compound  symmetry  theory  cohesive energy [eV per atom]  experiment
1T-TiSe2  P-3m1  r²SCAN  4.54  cohesive energy = 4.49 eV per atom (heats of formation)
BaMgF4  Cmc21  r²SCAN  5.22  -
wurtzite indium nitride  P63mc  r2SCAN+rVV10  3.87  cohesive energy = 3.86 eV per atom (heats of formation)